Computed values

formula & space group & theory & result \\
\hline
monoclinic cesium chromium plutonium selenide Cs2CrPu2Se6 & C2/m & r²SCAN+rVV10 & local magnetic moment on Cr 3.00 μB; local magnetic moment on Pu 4.53 μB \\
Rb2NaVF6 & R-3m & r²SCAN+U & Na NQCC (absolute value) 0.047 MHz; highest Na NQR frequency 0.023 MHz; zz component of the V electric-field-gradient tensor in its principal axis system 8.51 ×10²¹ V/m²; ηQ(V) 0.00; V NQCC (absolute value) 10.7 MHz; highest V NQR frequency 2.29 MHz \\